First-principles data

monoclinic C₁₁H₁₇NO (No. 5) by r²SCAN+rVV10 => principal component of the electric field gradient at the oxygen site 16.0 ×10²¹ V/m², EFG asymmetry parameter η at the O site 0.93, magnitude of the O quadrupole coupling constant 9.92 MHz, highest O NQR frequency 2.65 MHz, principal component of the electric field gradient at the nitrogen site -10.4 ×10²¹ V/m², EFG asymmetry parameter η at the N site 0.02
Sc2Rh3In (P-3m1) by r2SCAN meta-GGA => principal component of the electric field gradient at the indium site 0.56 ×10²¹ V/m², EFG asymmetry parameter η at the In site 0.00, magnitude of the In quadrupole coupling constant 10.4 MHz, highest In NQR frequency 1.74 MHz
tetragonal RuIrZn (No. 107) by r2SCAN meta-GGA => principal component of the electric field gradient at the ruthenium site -2.22 ×10²¹ V/m², EFG asymmetry parameter η at the Ru site 0.00, magnitude of the Ru quadrupole coupling constant 24.7 MHz, highest Ru NQR frequency 7.41 MHz, principal component of the electric field gradient at the zinc site -4.05 ×10²¹ V/m², EFG asymmetry parameter η at the Zn site 0.00
Sr3GeO5 (P-43m) by r2SCAN meta-GGA => principal component of the electric field gradient at the strontium site -5.63 ×10²¹ V/m², EFG asymmetry parameter η at the Sr site 0.00, magnitude of the Sr quadrupole coupling constant 41.5 MHz, highest Sr NQR frequency 6.92 MHz, principal component of the electric field gradient at the germanium site 0.00 ×10²¹ V/m²
Sc2HfIr3 (P4/mmm) by r2SCAN meta-GGA => principal component of the electric field gradient at the scandium site -1.03 ×10²¹ V/m², EFG asymmetry parameter η at the Sc site 0.00, magnitude of the Sc quadrupole coupling constant 5.47 MHz, highest Sc NQR frequency 1.17 MHz, EFG asymmetry parameter η at the Hf site 0.00
tetragonal lithium monosilicide (No. 88) by r2SCAN meta-GGA => principal component of the electric field gradient at the lithium site 0.05 ×10²¹ V/m², principal component of the electric field gradient at the silicon site -3.86 ×10²¹ V/m², EFG asymmetry parameter η at the Si site 0.12
ScNiGe3 (Cmmm) by r2SCAN meta-GGA => principal component of the electric field gradient at the scandium site 0.49 ×10²¹ V/m², EFG asymmetry parameter η at the Sc site 0.95, magnitude of the Sc quadrupole coupling constant 2.63 MHz, highest Sc NQR frequency 0.508 MHz, principal component of the electric field gradient at the nickel site -2.86 ×10²¹ V/m², EFG asymmetry parameter η at the Ni site 0.23
monoclinic C₆H₈CuN₁₀O₂ (No. 14) by r²SCAN+rVV10 => principal component of the electric field gradient at the copper site -14.1 ×10²¹ V/m², EFG asymmetry parameter η at the Cu site 0.21, magnitude of the Cu quadrupole coupling constant 75.2 MHz, highest Cu NQR frequency 37.9 MHz, principal component of the electric field gradient at the oxygen site -12.1 ×10²¹ V/m², EFG asymmetry parameter η at the O site 0.71
Rb3PbGe2Cl9 (P-3m1) by r²SCAN+rVV10 => principal component of the electric field gradient at the lead site -2.81 ×10²¹ V/m², EFG asymmetry parameter η at the Pb site 0.00, principal component of the electric field gradient at the germanium site -0.054 ×10²¹ V/m², EFG asymmetry parameter η at the Ge site 0.00, magnitude of the Ge quadrupole coupling constant 0.256 MHz, highest Ge NQR frequency 0.043 MHz
Ag2CdSiSe3S (Cm) by r²SCAN+rVV10 => principal component of the electric field gradient at the sulfur site 10.0 ×10²¹ V/m², EFG asymmetry parameter η at the S site 0.43, magnitude of the S quadrupole coupling constant 16.8 MHz, highest S NQR frequency 8.67 MHz
cubic Zr₃TaC₄ (No. 221) by r2SCAN meta-GGA => principal component of the electric field gradient at the zirconium site -2.02 ×10²¹ V/m², EFG asymmetry parameter η at the Zr site 0.00, magnitude of the Zr quadrupole coupling constant 8.58 MHz, highest Zr NQR frequency 2.57 MHz, principal component of the electric field gradient at the tantalum site 0.00 ×10²¹ V/m²
CaRhIn6 (P4/mmm) by r2SCAN meta-GGA => principal component of the electric field gradient at the calcium site 1.90 ×10²¹ V/m², EFG asymmetry parameter η at the Ca site 0.00, magnitude of the Ca quadrupole coupling constant 1.88 MHz, highest Ca NQR frequency 0.402 MHz, principal component of the electric field gradient at the rhodium site -0.99 ×10²¹ V/m², EFG asymmetry parameter η at the Rh site 0.00
tetragonal ordered Hg₀.₅Zn₀.₅S (No. 115) by r2SCAN meta-GGA => principal component of the electric field gradient at the zinc site 1.77 ×10²¹ V/m², EFG asymmetry parameter η at the Zn site 0.00, magnitude of the Zn quadrupole coupling constant 5.22 MHz, highest Zn NQR frequency 1.56 MHz, principal component of the electric field gradient at the sulfur site -1.16 ×10²¹ V/m², EFG asymmetry parameter η at the S site 0.60
trigonal RbSrUBr₆ (No. 163) by r²SCAN+U => principal component of the electric field gradient at the rubidium site 0.24 ×10²¹ V/m², EFG asymmetry parameter η at the Rb site 0.00, magnitude of the Rb quadrupole coupling constant 0.766 MHz, highest Rb NQR frequency 0.383 MHz, principal component of the electric field gradient at the strontium site 1.02 ×10²¹ V/m², EFG asymmetry parameter η at the Sr site 0.00
tetragonal Zr₁₀NiSnSb₄ (No. 97) by r2SCAN meta-GGA => principal component of the electric field gradient at the nickel site 4.37 ×10²¹ V/m², EFG asymmetry parameter η at the Ni site 0.00, magnitude of the Ni quadrupole coupling constant 17.1 MHz, highest Ni NQR frequency 8.56 MHz, principal component of the electric field gradient at the tin site 9.86 ×10²¹ V/m², EFG asymmetry parameter η at the Sn site 0.00
Cu3MoCl9 (Cc) by r²SCAN+rVV10 => principal component of the electric field gradient at the molybdenum site -4.70 ×10²¹ V/m², EFG asymmetry parameter η at the Mo site 0.74, magnitude of the Mo quadrupole coupling constant 2.50 MHz, highest Mo NQR frequency 0.690 MHz